- (311)-oriented Cs₂HfO₃ surface [Cmcm]: DFT-r2SCAN E_surf 0.48 J m-2